Calculated properties

NiBO3 (space group R-3c, rhombohedral) by r2SCAN+U (remark: has imaginary modes; without LO-TO splitting) -> top optical phonon 1210 cm-1
Ca5Zn3 (space group I4/mcm, tetragonal) by r²SCAN (remark: has imaginary modes; without LO-TO splitting) -> top optical phonon 183 cm-1
Ta4Si3P (space group R-3m, rhombohedral) by PBEsol (remark: without LO-TO splitting) -> top optical phonon 413 cm-1
CdHg2Te3 (space group Cmc21) by r²SCAN (remark: without LO-TO splitting) -> top optical phonon 146 cm-1
BeCl2 (space group Pa-3, cubic) by PBE0 (remark: without LO-TO splitting) -> top optical phonon 658 cm-1
MnFe2 (space group Cmcm, orthorhombic), under biaxial strain of -2.4% in the (100) plane by r²SCAN (remark: without LO-TO splitting) -> top optical phonon 344 cm-1
YNbS4 (space group P2/c), on the lattice of LaNbS4 by PET-MAD-S 1.6 (machine-learned potential) (remark: without LO-TO splitting) -> top optical phonon 412 cm-1
Cs2LiAlCl6 (space group Fm-3m, cubic), under biaxial strain of +0.75% in the (111) plane by r²SCAN (remark: without LO-TO splitting) -> top optical phonon 327 cm-1
Sr3Sn2As4 (space group P21/c) by r2SCAN+rVV10 (remark: without LO-TO splitting) -> top optical phonon 234 cm-1
Lu2O2Te (space group P-3m1, trigonal), under biaxial strain of -1% in the (10-10) plane by PBEsol (remark: without LO-TO splitting) -> top optical phonon 473 cm-1
AuSbSe2 (space group R-3m, rhombohedral) by PBEsol (remark: without LO-TO splitting) -> top optical phonon 257 cm-1
Ti2Ru3Al (space group P4/mmm, tetragonal), under biaxial strain of +1.2% in the (001) plane by r²SCAN (remark: without LO-TO splitting) -> top optical phonon 373 cm-1